formula	symmetry	functional	density of states at the Fermi level [per eV per atom]
orthorhombic LaPt₂Ga₅	Immm	DFT-r2SCAN	0.28
monoclinic Ti₅Nb₂Mo₂	C2/m	DFT-r2SCAN	1.25
TiWB	Fmmm	DFT-r2SCAN	0.60
orthorhombic V₂Ir₅Pt	Amm2	DFT-r2SCAN	0.51
tetragonal Pd₂PtGa	P4/mmm	DFT-r2SCAN	0.90
rhombohedral Ba₆PdPt₂Ag	R3	DFT-r2SCAN	0.65
Y3AgC	Pnma	DFT-r2SCAN	0.60
orthorhombic Tm₂Ni₂Al	Immm	DFT-r2SCAN	0.54
orthorhombic CrRu₅Ir₆	Cmmm	DFT-r2SCAN	0.89
Ba3Au2	R-3c	DFT-r2SCAN	0.64
monoclinic Nb₂Co₃B₂	C2/m	DFT-r2SCAN	0.57
La5Si2Sb2	Cmce	r2SCAN+rVV10	0.67